DFT results

WRh3Pt [P-1, No. 2] by DFT (r2SCAN) => energy above the ground-state hull 78 meV per atom, E_coh 6.18 eV/atom, DOS at E_F 0.97 per eV per atom, unrenormalised electronic heat capacity coefficient 11.40 mJ/(mol K²), density ρ 15.88 g/cm³, formation enthalpy with spin-orbit coupling -0.178 eV/atom
Mo2Ir3Co3 [Amm2, No. 38] by PBEsol+DMFT => γ_el 29.032 mJ/(mol K²)
ZnMn4N5 [I4/m, No. 87] by r2SCAN, harmonic => upper edge divided by lower edge of the lowest-frequency gap in the r2SCAN phonon spectrum (set to 1 without a gap) 1.07, zero-point energy E_ZP from r2SCAN phonons 59.4 meV per atom, r2SCAN phonon entropy S_ph(298 K) 192 J/(mol K), r2SCAN harmonic volumetric specific heat at 298 K 3.63 MJ/(m³·K)
ordered BaMg1.5Zn0.5Ge2 [P-4m2, No. 115] by DFT (r2SCAN) => energy above the ground-state hull 51 meV per atom, E_coh 3.10 eV/atom, DOS at E_F 0.21 per eV per atom, unrenormalised electronic heat capacity coefficient 2.55 mJ/(mol K²), density ρ 4.89 g/cm³
Sc2SnO [Pnma] by DFT (r2SCAN) => energy above the ground-state hull 95 meV per atom, E_coh 5.48 eV/atom, DOS at E_F 0.42 per eV per atom, unrenormalised electronic heat capacity coefficient 3.96 mJ/(mol K²), density ρ 4.79 g/cm³, formation enthalpy with spin-orbit coupling -1.943 eV/atom
Mo3PN4 [R3m, No. 160] by PET-MAD, harmonic, on a structure that the potential relaxed and DFT didn't => MLIP ratio of the top to the bottom of the first phonon gap (1 if gapless) 1.12, vibrational zero-point energy calculated with a machine learning force field 77.4 meV per atom, vibrational entropy at 298 K by a learned potential 122.4 J/(mol K)
BaTi4O9 [Pmmn, No. 59] by r2SCAN, quasi-harmonic to first order, at constant pressure, with the electrons' part, if any => r2SCAN isobaric heat capacity at 300 K 269 J/(mol K)
Rh2NiGe [Fm-3m, No. 225] by DFT (r2SCAN) => energy above the ground-state hull 28 meV per atom, E_coh 5.18 eV/atom, DOS at E_F 0.54 per eV per atom, unrenormalised electronic heat capacity coefficient 5.12 mJ/(mol K²), density ρ 10.75 g/cm³